PW91 gives Sc2V [P-6m2, #187] a volume of the unit cell of 60.44 Å³ and a number of atoms in the cell of 3.
r²SCAN gives Ho2Cu3AgSi4 [P-4m2, #115] a unit cell volume (Z = 1) of 160.9 Å³ and a volume per atom of 16.09 Å³.
HSE06 predicts that Bi8In3RuTa3WO28 [P1] has a unit cell volume of 628.8 Å³ and a number of atoms in the cell of 44.
r²SCAN gives Cs4Hg3ZnIn4Te12 [C2/c, #15] a unit cell volume of 3916 Å³ and a number of formula units Z of 4.
r²SCAN gives Lu2Ni3Cu14 [R-3m, #166] a volume of the unit cell (hexagonal axes) of 735.9 Å³, a number of formula units Z of 3 and a volume per atom of 12.91 Å³.
r²SCAN predicts that HfAuNiCu [Pmmm] has a unit cell volume of 60.50 Å³ and a number of formula units Z of 1.
HSE06 predicts that CsScO2 [P63/mmc, #194] has a conventional cell volume of 128.2 Å³ and a number of formula units Z of 2.
r²SCAN predicts that Ru2SiB2 [I4/mmm, #139] has a unit cell volume of 105.8 Å³ and a number of formula units Z of 2.
r²SCAN+D3(BJ) predicts that Tl2O2ClBr [Pmm2, #25] has a unit cell volume of 132.4 Å³ and a number of formula units Z of 1.
PBEsol predicts that Hf4InC2Bi [P-6m2, #187] has a unit cell volume (8 atoms) of 139.4 Å³ and a volume per atom of 17.43 Å³.
r²SCAN predicts that La2Mg3Ge3 [P63/mmc, #194] has a unit-cell volume (Z = 2) of 404.5 Å³ and a volume per atom of 25.28 Å³.
r²SCAN gives Ba3Ho2WO9 [P-3m1, #164] a conventional cell volume (15 atoms) of 230.7 Å³ and a volume per atom of 15.38 Å³.